| crystal | space group | method | magnetic moment [μB/formula unit] |
|---|---|---|---|
| La2PtO4 | I4/mmm | DFT-HSE06 | 0.00 |
| TlBiO2 | P3_1 | DFT-r2SCAN | 0.00 |